Computed values

compound	space group	case	method	remark	result	observed
Pt5InBi	P4/mmm, tetragonal	-	DFT-r2SCAN	-	shear modulus 46.7 GPa; E 128 GPa; Poisson's coefficient ν 0.37; volumetric mass density 16.9 g/cm³; bulk modulus 170 GPa; A^U 0.58	-
ordered Ta0.5Nb0.5W7	Cmmm, orthorhombic	-	DFT-r2SCAN	-	interband contribution to ε_2 at 3 eV 20; interband contribution to ε_2 at 5 eV 21	-
Mg3Sb2 (0001) on a Ba4Sb2O (101) substrate	-	-	r2SCAN+rVV10 with HSE06 band edges	-	barrier height for holes going from Mg3Sb2 to Ba4Sb2O 0.29 eV; barrier height for electrons going from Ba4Sb2O to Mg3Sb2 -0.15 eV	-
FePd4In	C2/m	-	DFT-r2SCAN	-	nearest-neighbour Fe–Pd distance 2.72 Å; nearest-neighbour Pd–In distance 2.73 Å	-
ZnSiN2	I-42d, tetragonal	at 15 GPa	DFT-HSE06	-	computed direct gap E_g,dir 4.763 eV	-
Bi3InS6	R3m, rhombohedral	V_{Bi} defect, site 3a at 0 0 0	r2SCAN+rVV10 with HSE06 band edges	-	charge-state transition level (+3/-3) referenced to the VBM 0.72 eV; charge-state transition level (+3/-3) under the CBM 0.73 eV	-
Pt2CuAl	P4/mmm, tetragonal	-	DFT-HSE06	-	computed energy band gap 0.00 eV	-
α-GaAsO4	-	As_{i} defect	r2SCAN with HSE06 band edges	further charges may be stable	zero-phonon line (ZPL) for hole capture at q = +2 2.79 eV; lattice reorganization energy λ (h⁺ capture, initial q = +2) 1.95 eV; average phonon energy ⟨ħω⟩ for hole trapping at a defect of charge +2 48 meV; S (Huang–Rhys, lower bound) for h⁺ capture at q = +2 40.6; classical barrier height E_b for nonradiative h⁺ capture at q = +2 0.09 eV	-
V4Co5Sb5	I-4	(312) surface, ending in CoSb over V4Co3Sb4, from the bulk band edges	DFT-r2SCAN	-	surface electron affinity χ 3.92 eV	-
Be2GeO4	Pmn2_1, orthorhombic	-	DFT-r2SCAN	-	average volume per atom 9.3 Å³/atom	-
NaBr (110) on a CdGeAs2 (110) substrate, coincidence cell 2	-	-	r2SCAN+rVV10 with HSE06 band edges	-	barrier height for holes going from NaBr to CdGeAs2 -2.91 eV; barrier height for electrons going from CdGeAs2 to NaBr 1.97 eV	-
InSb2Te	P4/mmm	121Sb Mössbauer spectrum	r2SCAN+rVV10	-	average Mössbauer isomer shift (IS) referenced to InSb -2.49 mm/s	-
Y3Au2Zn	P4/mmm, tetragonal	-	DFT-r2SCAN	-	interband contribution to ε_2 at 0.5 eV 67; interband contribution to ε_2 at 0.75 eV 57; interband contribution to ε_2 at 1 eV 34; interband contribution to ε_2 at 1.25 eV 16; interband contribution to ε_2 at 1.5 eV 13; interband contribution to ε_2 at 2 eV 10	-
Ti3Ni2Zn3	P4/mmm, tetragonal	-	DFT-r2SCAN	-	maximum local moment m_max 0.71 μB; saturation magnetic polarisation J_s 0.00 T; unsigned degree of spin polarisation at E_F 0.00 %; FM stabilisation energy against the most favourable competing order -8 meV per magnetic atom	-
Al5C3N	P6_3mc, hexagonal	V_{N} defect, in the growth that favours it most	r2SCAN with HSE06 band edges	further charges may be stable	ΔE_f(q = +1) with the Fermi energy at the VBM 0.43 eV	-
HfZrPd	P4/nmm, tetragonal	-	DFT-r2SCAN	-	absorption cross section per unit volume of a small sphere in water from 400 to 700 nm 14 μm²/μm³; absorption cross section per unit volume of a small sphere in water from 700 to 1350 nm 4.2 μm²/μm³	-
ordered RuAl0.75In2.25	P1, triclinic	+1.2% biaxial strain in the (001) plane	DFT-r2SCAN	-	a 7.016 Å; b-axis lattice constant 7.051 Å; unit cell dimension c 6.909 Å; volumetric mass density 7.388 g/cm³; mean distance to the closest neighbouring atom 2.619 Å; minimum first-shell distance around In 2.616 Å	-
Zn3WN4	I-42m, tetragonal	at 300 K	DFT-r2SCAN	-	frequency at 50% cumulative lattice thermal conductivity 68 1/cm; frequency at 90% cumulative lattice thermal conductivity 147 1/cm	-
Zn2SnSeSCl4	Pcca, orthorhombic	-	r2SCAN+rVV10	-	enthalpy of formation -1.07 eV/atom	-
Sr2MgAg2	C2/m, monoclinic	-	DFT-r2SCAN	-	shear modulus 12.0 GPa; E 31.9 GPa; Poisson's coefficient ν 0.32; volumetric mass density 4.62 g/cm³; bulk modulus 29.2 GPa; A^U 2.2	-
AlF3 (01-12)/HfO2 (001) [Pbca] interface	-	-	r2SCAN+rVV10	-	separation work 0.99 J/m^2; shortest distance across the interface 1.88 Å; interface dipole Δ 1.11 eV	-
Fe2Co3Al	Cmmm, orthorhombic	-	DFT-r2SCAN	-	enthalpy of formation -0.32 eV/atom	-
AgInSe2O8	C2/m, monoclinic	-	SevenNet-0 (machine-learned potential)	-	average volume per atom 15.9 Å³/atom	-
Nb2S	C2/m	-	PBEsol+DMFT at 600 K with a fixed double counting, paramagnetic	-	DMFT gap in the paramagnetic phase 0.0 eV; m*/m_DFT from DMFT 1.11; DMFT Sommerfeld coefficient per mole of formula units 5.3 mJ/(mol K²); equal-time local moment from DMFT 1.713 μB; local magnetic moment at long times in dynamical mean-field theory 0.10 μB	-
Zr4CO	Pnc2	neutral Zr vacancy (next to 2 C and 1 O), 24-atom cell	DFT-HSE06	-	density of states within about 0.4 eV of the Fermi energy 0.490 states/eV per atom	-
RuCuZnGa	Pmmm, orthorhombic	-	DFT-r2SCAN	-	elastic tensor component C44 29.3 GPa; elastic tensor component C55 110 GPa; elastic tensor component C66 124 GPa	-
Ca3Zn2Sn4	C2/m, monoclinic	119Sn Mössbauer spectroscopy	DFT-r2SCAN	-	mean IS (vs. CaSnO3 or SnO2) 2.01 mm/s	-
MgZn2S3	P3m1	-	PET-OMAD-S (machine-learned potential)	-	lowest zone-center optical phonon frequency (negative if imaginary) 37.45 1/cm	-
Dy(HCO2)3	R3m	-	DFT-r2SCAN	4f levels left out	formation energy relative to the convex hull 129 meV/atom; volumetric mass density 4.05 g/cm³	-
AlCr3VS8	R3m, rhombohedral	at 300 K	DFT-r2SCAN	-	lattice thermal conductivity 8.1 W m-1 K-1; k_L (no isotope scattering) 8.2 W m-1 K-1; phonon thermal conductivity κ_ph in grains of size 100 nm 4.2 W m-1 K-1; thermal diffusivity α (lattice only) 4.1 mm²/s; isochoric volumetric heat capacity 1.97 MJ/(m³ K); heat-capacity-weighted anharmonic linewidth-to-frequency ratio in percent 0.88	-
chalcopyrite AgGaS2	I-42d	+1.2% biaxial strain in the (100) plane	DFT-r2SCAN	-	energy at which optical absorption first reaches 10 per micrometre 2.928 eV; R at 589 nm 22.05 %; refractive index at 589 nm 2.761; k at 589 nm 0.147; refractive index at 193 nm 2.507; k at 193 nm 1.571	unstrained AgGaS2 (chalcopyrite, I-42d): refractive index 2.4 (mid-infrared)
BiCdO2Cl	P2_1/m, monoclinic	free carriers (electrons)	r2SCAN + SOC	-	S at carrier concentration 1e+18 cm⁻³ and T = 300 K -505 μV/K; S at carrier concentration 1e+19 cm⁻³ and T = 300 K -312 μV/K; S at carrier concentration 1e+20 cm⁻³ and T = 300 K -149 μV/K; S at carrier concentration 1e+21 cm⁻³ and T = 300 K -43 μV/K	-